- cubic GaMoRu2 (Fm-3m, #225): r2SCAN absorption cross section per unit volume of a small sphere in water from 400 to 700 nm 5.1 μm²/μm³, absorption cross section per unit volume of a small sphere in water from 700 to 1350 nm 2.4 μm²/μm³
- hexagonal In3Ir2Y3 (P-62m, #189): r2SCAN absorption cross section per unit volume of a small sphere in water from 400 to 700 nm 20 μm²/μm³, absorption cross section per unit volume of a small sphere in water from 700 to 1350 nm 4.8 μm²/μm³
- tetragonal Ga2Pd5Sc (I4/mmm, #139): r2SCAN absorption cross section per unit volume of a small sphere in water from 400 to 700 nm 11 μm²/μm³, absorption cross section per unit volume of a small sphere in water from 700 to 1350 nm 5.2 μm²/μm³
- monoclinic Ta5ScC5 (C2/m, #12): r2SCAN absorption cross section per unit volume of a small sphere in water from 400 to 700 nm 13 μm²/μm³, absorption cross section per unit volume of a small sphere in water from 700 to 1350 nm 5.9 μm²/μm³